Calculated properties

1. Zn₁₀Pd₃ (Cm): r²SCAN states at the Fermi level per eV per atom of its element (Pd 4d) 0.17, states at the Fermi level per eV per atom of its element (Zn 3d) 0.005
2. InY₂ (Pnma): r²SCAN mean Bader basin volume (Y) 21.2 Å³, mean Bader basin volume (In) 44.2 Å³